{"compound": "PaCuPO", "space_group": "P4/nmm", "method": "r²SCAN", "ħω_p [eV]": 1.75, "root-mean-square Fermi velocity [×10⁵ m/s]": 1.89, "ρλ [×10⁻¹⁶ Ω m²]": 35.8, "smallest principal plasma frequency [eV]": 1.35, "maximum plasma frequency [eV]": 1.91, "product of bulk resistivity and mean free path (ρ_0λ) along the optimal axis [×10⁻¹⁶ Ω m²]": 33.9}
{"compound": "CaRhAlSi₂", "space_group": "I4̄m2", "method": "r²SCAN", "electric field gradient V_zz at Ca [×10²¹ V/m²]": -0.02, "electric field gradient V_zz at Rh [×10²¹ V/m²]": -0.96, "asymmetry parameter η of the Rh EFG tensor": 0.00, "electric field gradient V_zz at Al [×10²¹ V/m²]": -0.17, "asymmetry parameter η of the Al EFG tensor": 0.00, "modulus of the aluminum nuclear quadrupole coupling e²Qq/h [MHz]": 0.612}
{"compound": "Al₂TeO₆", "space_group": "P321", "method": "r²SCAN", "energy above hull (E_hull) [meV per atom]": 66, "crystal binding energy relative to isolated atoms [eV atom⁻¹]": 5.26, "density [g/cm³]": 5.33, "heat of formation with spin-orbit effects included [eV atom⁻¹]": -2.306}
{"compound": "Zr₃Pd", "space_group": "Pm3̄n", "method": "r²SCAN", "density of states at the Fermi level [per eV per atom]": 1.29}
{"compound": "yellow-phase CsSnI3", "space_group": "Pnma", "method": "r2SCAN+rVV10", "single-axis rms displacement u_rms (Cs, 0 K) [Å]": 0.053, "single-axis rms displacement u_rms (Sn, 0 K) [Å]": 0.050, "single-axis rms displacement u_rms (I, 0 K) [Å]": 0.051}
{"compound": "CaGeO3", "space_group": "P-1", "method": "r2SCAN shifted to the HSE06 gap", "direct-transition absorption onset at α = 1 × 10⁴ cm⁻¹ [eV]": 5.33, "calculated absorption edge offset above E_g [eV]": 0.10, "direct-transition absorption onset at α = 10 × 10⁴ cm⁻¹ [eV]": 6.24, "589 nm absorption coefficient due to k-conserving transitions [per μm]": 0.00, "ideal solar conversion efficiency of a 0.5 micron thick PV cell without phonon-assisted absorption [%]": 0.0}
{"compound": "KCdSbCl₆", "space_group": "P312", "system": "(0001) biaxial strain, ε_∥ = -3%, ε_⊥ = 0", "method": "GGA-PBEsol", "frequency of the lowest Γ-point optical mode (negative values denote imaginary frequencies) [cm⁻¹]": 22.69, "⟨ε_∞⟩": 3.402, "polarization-averaged long-wavelength refractive index": 1.845, "birefringence n_∥ − n_⊥ relative to the optic axis": -0.166}
{"compound": "Cs₂LiScCl₆", "space_group": "R3̄m", "system": "Mg-for-Li substitution (Mg_Li), growth conditions giving the lowest defect formation energy", "method": "r2SCAN+rVV10 with HSE06 band edges", "remark": "further charges may be stable", "defect formation energy at the valence band maximum (q = +1) [eV]": -4.28, "defect formation energy at the valence band maximum (q = 0) [eV]": -0.10}
{"compound": "ZnSnBi2", "space_group": "R3m", "method": "HSE", "E_f [eV atom⁻¹]": 0.04}
{"compound": "RbAgPtF₆", "space_group": "P312", "method": "WC", "remark": "doubtful", "electron effective mass m* [m_0]": 5.05}
{"compound": "Gd₃InO₆", "space_group": "R3̄", "method": "r²SCAN", "mean free path above which phonons carry half of the heat at 300 K (Boltzmann transport, r²SCAN) [nm]": 116.1, "four-phonon contribution to the total scattering rate of heat-carrying phonons at 300 K (BTE, r2SCAN) [%]": 3.0}
{"compound": "Co₃NiAlSi₃", "space_group": "P1", "method": "r²SCAN", "bulk modulus B_0 [GPa]": 223}
{"compound": "Ba₂Ag₅Zn₄", "space_group": "C2/m", "method": "r²SCAN", "interband imaginary permittivity ε″ at 3 eV": 6.2, "interband imaginary permittivity ε″ at 5 eV": 3.6}
{"compound": "(CH₃NH₃)₂NaRuBr₆", "space_group": "C2/m", "method": "r2SCAN+rVV10", "energy above hull (E_hull) [meV per atom]": 47, "crystal binding energy relative to isolated atoms [eV atom⁻¹]": 3.43, "density [g/cm³]": 3.34}
{"compound": "Y3Au4Ge4", "space_group": "Immm", "method": "r²SCAN", "σ_abs/V for a small spherical nanoparticle in water at λ = 400–700 nm [μm²/μm³]": 11, "σ_abs/V for a small spherical nanoparticle in water at λ = 700–1350 nm [μm²/μm³]": 5.0}
{"compound": "Zn₃Al", "space_group": "C2/m", "method": "r2SCAN+D4", "atomic volume [Å³ per atom]": 14.7}